{"compound": "Hf₂Se (dihafnium selenide)", "space_group": "P4/nmm", "method": "r2SCAN+rVV10", "magnetic moment [μB per formula unit]": 0.00}